Calculated properties

Compound	Space group	Theory	Energy by which the lowest altermagnetic ordering is favored over its best non-AM competitor [meV per magnetic atom]
gadolinium copper oxide GdCu2O4	C2/c, monoclinic	r²SCAN+U	-0.4